Calculated properties

HSE06+SOC predicts that hole carriers in monoclinic bismuth titanate has a peak thermoelectric power factor per relaxation time at 300 K of 8.1 ×10¹⁰ W/(m K² s), a peak thermoelectric power factor per relaxation time at 600 K of 10 ×10¹⁰ W/(m K² s) and a peak thermoelectric power factor per relaxation time at 900 K of 12 ×10¹⁰ W/(m K² s).
r2SCAN with HSE06 band edges gives interstitial H in LaVO4 in P21/c a zero-phonon line (ZPL) for hole capture at q = 0 of 3.81 eV, a Franck–Condon shift for hole capture at charge 0 of 1.13 eV, an average vibrational quantum for hole capture by a center of charge 0 of 76 meV, a lower limit of the Huang-Rhys parameter for hole capture at q = 0 of 14.9, a classical hole capture barrier (q = 0) of 1.59 eV and an emission peak energy for radiative hole capture in charge state 0 of 2.68 eV.
DFT-r2SCAN predicts that CeNp₅S₆ in C2/m has an E_coh per atom of 5.73 eV per atom, a density ρ of 9.21 g/cm^3 and a formation energy with SOC of -2.029 eV per atom.
DFT-HSE06 gives Pu₂OSeBr₂ in Pmc2₁ a calculated lowest direct bandgap of 1.94 eV.
DFT-r2SCAN gives ScHfIrAu in P4mm a bulk resistivity times mean free path along the axis where the product is largest of 15.5 ×10⁻¹⁶ Ω m².
DFT-PBEsol predicts that BaCd₂O₃ in Immm has an E_form of -1.56 eV per atom.
DFT-HSE06 gives Pr2NiO4 in P42/ncm (remark: 4f moments left out) a largest magnitude of the magnetisation integrated over one Ni-centred atomic sphere of 1.63 Bohr magnetons.
DD-r2SCANH predicts that C₃H₆Te in P2₁/c has a calculated min. direct gap of 2.548 eV.
PET-OMat-S+D3(BJ) (machine-learned potential) predicts that C₈H₁₂O₄ in P1̄ (at 6 GPa) has a min. optical phonon freq. at Γ (imag. as negative) of 126.2 1/cm.
r2SCAN shifted to the HSE06 gap predicts that La₂TeF₄ in R3̄m has an energy at which direct absorption first reaches 1 per micrometre of 3.22 eV, a calculated blueshift of the absorption onset from the bandgap of 0.00 eV, an energy at which direct absorption first reaches 10 per micrometre of 3.50 eV, a direct absorption coefficient at 589 nm of 0.00 per μm and a photovoltaic efficiency limit of a 0.5 μm film from direct optical transitions of 2.7 %.
DFT-r2SCAN gives the (0001) surface of TiTaReOs in R-3m an E_surf of 3.60 J/m2.
DFT-r2SCAN gives SrIn2Sn3 in C2/c an electric field gradient (EFG) V_zz at strontium nuclei of -1.47 ×10²¹ V/m², a η_Q(Sr) of 0.04, an abs(C_Q) for Sr of 10.8 MHz, a highest nuclear quadrupole resonance frequency of strontium of 1.81 MHz, an electric field gradient (EFG) V_zz at indium nuclei of 9.19 ×10²¹ V/m² and a η_Q(In) of 0.33.
DFT-HSE06 gives the (001) surface of TiVO4 in C2/m (12.3 Å film) a surface EA of 5.44 eV.
DFT-r2SCAN predicts that NaCu₄As₂ in R3̄m has a bare conduction-electron plasma energy E_p of 4.18 eV, a minimum unscreened plasma energy over polarizations of 0.65 eV, a lowest plasmon energy ħω_pl of 1.47 eV, an extent of the optically clear region above the plasmon energy of 0.00 eV, a solar absorptance α_s (opaque) of 54 % and a visible light transmittance of a 10 nm film of 34 %.
DFT-r2SCAN gives chromium arsenide (CrAs) in P6₃/mmc a real part of the dielectric constant at a wavelength of 633 nm of 9.6 and an imaginary relative permittivity (2nk) at 633 nm of 12.
DFT-r2SCAN gives La₄Zr₃O₁₂ in P1 a m* of holes at 19° from the c-axis of 4.7 m_e, a hole effective mass at 19° from the normal to the bc plane of 11 m_e and a hole effective mass m_h* at 5° from [010] of 18 m_e.